Simulation summary

Within r2SCAN, PtAu₂Zn₃ in P4/mmm (on the lattice of NiAu2Zn3) is found to have a density of states within about 0.2 eV of the Fermi energy of 0.294 states/eV per atom.
Al vacancy in Bi2Al4O9 in Pbam (site 4e at 0 0 0.26, in the growth that favours it most) was studied in r2SCAN with HSE06 band edges (remark: further charges may be stable), where its defect formation energy E^f for a mid-gap Fermi level equals 3.67 eV.
Within r2SCAN+rVV10, Ca2BeSb2 in I-42d is found to have a ρ_calc of 4.28 g/cm^3, a formation energy ΔEcp relative to the most competing phases of -17 meV/atom and a cohesive energy of 3.67 eV per atom.
Sr₂CaNpO₆ in P2₁/c was studied in HSE06, where its calculated bandgap equals 4.24 eV.
RbLiPuCl₅ in C2/c was studied in r2SCAN+U, where its energy above the convex hull equals 39 meV/atom and its ρ_calc equals 3.35 g/cm^3.
NaGaSbH in P3m1 was studied in HSE06, where its calculated direct band gap equals 1.79 eV, its calculated band gap with SOC equals 1.20 eV and its calculated direct band gap with SOC equals 1.57 eV.
Within HSE06, the (0001) surface of Ba3MnN3 in P63/m (13.6 Å film) is found to have a calculated bandgap of 0.00 eV.
La6MgSn2S14 in P3 was studied in r2SCAN shifted to the HSE06 gap, where its threshold energy for direct absorption of 1 per micrometer equals 3.34 eV, its calculated absorption onset relative to the band gap equals 0.30 eV, its threshold energy for direct absorption of 10 per micrometer equals 3.60 eV, its optical absorption coefficient for vertical transitions at a wavelength of 589 nm equals 0.00 per μm and its limiting efficiency of a 0.5-micrometre-thick solar cell based on the direct absorption spectrum equals 1.9 %.